DFT results

- GaAlN2 [#26]: HSE06 hybrid DFT cell volume (8 atoms) 86.86 Å³, volume per atom 10.86 Å³
- Fe8Al [#148]: r2SCAN meta-GGA cell volume (hexagonal axes) 319.1 Å³, number of atoms in the cell 27